First-principles data

| Formula | Functional | Volume of the unit cell (12 atoms) [Å³] |
|---|---|---|
| demicheleite-(Br) (bismuth thiobromide) | vdW-DF-cx | 319.9 |